| Formula | Space group | System | Method | Computed minimum direct band gap [eV] |
|---|---|---|---|---|
| cubic Na3SbSe4 | I-43m | +1.5% biaxial strain in the (001) plane | GW (G₀W₀@PBE) | 2.254 |